formula, space group, method, energy of formation [eV per atom]
LiO6UV, No. 2, DFT (r2SCAN), -2.87
Al3C3Ti, No. 194, DFT (r2SCAN), -0.37